compound, symmetry, method, result
Ti3Nb3Ge4, Amm2, SevenNet-l3i5 (machine-learned potential), conventional cell volume 334.5 Å³; number of atoms in the cell 20; volume per atom 16.73 Å³
PdRu7Ge4, P-3m1, MACE-MPA-0 (machine-learned potential), conventional cell volume (12 atoms) 169.5 Å³; volume per atom 14.13 Å³